Computed values

compound  symmetry  method  result
AuCuBi2O2Se2  P-4m2  HSE06  unit cell volume 145.1 Å³; number of formula units Z 1
ScInO3  R32  SevenNet-0 (machine-learned potential)  unit cell volume (hexagonal axes, 30 atoms) 380.0 Å³
cubic HgCe  Pm$\bar{3}$m  PBEsol  unit cell volume 52.66 Å³; number of atoms in the cell 2
tetragonal ordered Ba$_{0.5}$Sr$_{0.5}$TiO$_{3}$  P4/mmm  rigid-ion Morse (force field)  unit cell volume (10 atoms) 124.5 Å³
Ga2Te3  Imm2  MACE-MPA-0 (machine-learned potential)  unit cell volume 326.1 Å³; number of atoms in the cell 10
hexagonal AgCd  P$\bar{6}$m2  MACE-MPA-0 (machine-learned potential)  unit cell volume (Z = 1) 39.24 Å³
orthorhombic Cd$_{3}$Se$_{2}$Te  Cmc2$_{1}$  bond-order (force field)  unit cell volume 709.4 Å³; number of atoms in the cell 24
rhombohedral In$_{2}$ScLaO$_{6}$  R$\bar{3}$  PBEsol  unit cell volume (hexagonal axes, Z = 3) 448.5 Å³
hexagonal Ag$_{3}$Pd$_{2}$Y$_{3}$  P$\bar{6}$2m  r2SCAN+rVV10  unit cell volume (Z = 1) 171.4 Å³; volume per atom 21.42 Å³
YMg5Ir2  Immm  r2SCAN  unit cell volume (Z = 2) 326.2 Å³; volume per atom 20.39 Å³
monoclinic Sn$_{6}$Te$_{5}$Se  C2/m  r2SCAN  unit cell volume (24 atoms) 754.6 Å³; volume per atom 31.44 Å³
tetragonal CuRhTi  I4mm  MACE-MPA-0 (machine-learned potential)  unit cell volume 84.64 Å³; number of atoms in the cell 6; volume per atom 14.11 Å³
trigonal Ga$_{3}$PtSc$_{2}$  P3m1  LDA  unit cell volume 101.5 Å³; number of atoms in the cell 6; volume per atom 16.92 Å³
monoclinic CuAg$_{2}$Co$_{3}$  C2/m  PBEsol  unit cell volume 153.9 Å³; number of atoms in the cell 12; volume per atom 12.82 Å³
NaTh2S3  P63/mmc  r2SCAN  unit cell volume (12 atoms) 287.2 Å³
rhombohedral LaNaTe$_{2}$  R$\bar{3}$m  LDA  unit cell volume (hexagonal axes) 391.0 Å³; number of formula units Z 3